{"compound": "RbK2PuI6", "space_group": "R3", "method": "r2SCAN+U", "convex hull distance ΔE_hull [meV/atom]": 25, "mass density [g/cm³]": 3.83}
{"compound": "Li2OsBr6", "space_group": "P-31m", "method": "r2SCAN+rVV10", "modulus of the Os atomic spin moment with SO coupling [μ_B]": 1.12}
{"compound": "Sr6CaHf(BO3)6", "space_group": "R-3", "method": "r²SCAN", "u_rms of Sr along c at 298 K [angstrom]": 0.089, "rms displacement of Sr perpendicular to c at 298 K [angstrom]": 0.092, "u_rms of Ca along c at 298 K [angstrom]": 0.080, "rms displacement of Ca perpendicular to c at 298 K [angstrom]": 0.084, "u_rms of Hf along c at 298 K [angstrom]": 0.062, "rms displacement of Hf perpendicular to c at 298 K [angstrom]": 0.069}
{"compound": "H2CoO2", "system": "sheet, spins parallel", "method": "mBEEF", "mean density of states in a window of roughly ±0.4 eV centred on EF [states/eV per atom]": 0.569, "spin polarization P close to the Fermi level [%]": -99.85, "highest spin moment of any atom [μ_B]": 2.702}
{"compound": "Tb(HSeO3)(SeO3)·2H2O", "space_group": "P212121", "method": "r2SCAN+rVV10", "O 2p orbital occupancy per atom": 4.9, "occupied O 2p band centre relative to the VBM [eV]": -2.58}
{"compound": "ZnSeO3", "space_group": "Pnma", "method": "r²SCAN", "Zn rms displacement from equilibrium along a, ⟨u_a²⟩^(1/2), at 298 K [angstrom]": 0.091, "root-mean-square displacement of zinc atoms along b at 298 K [angstrom]": 0.092, "u_rms of Zn along c at 298 K [angstrom]": 0.101, "Se rms displacement from equilibrium along a, ⟨u_a²⟩^(1/2), at 298 K [angstrom]": 0.070, "root-mean-square displacement of selenium atoms along b at 298 K [angstrom]": 0.078, "u_rms of Se along c at 298 K [angstrom]": 0.070}
{"compound": "Pb4Cd2Se3Te3", "space_group": "Cm", "method": "r²SCAN", "atomic volume [Å³ per atom]": 29.8}
{"compound": "Ca3YSe4", "space_group": "Cmmm", "method": "r2SCAN+rVV10", "modulus of elasticity in shear [GPa]": 41.1, "Young modulus [GPa]": 101, "Poisson's coefficient ν": 0.23, "mass density [g/cm³]": 4.36, "inverse volume compressibility [GPa]": 61.4, "AU": 0.73}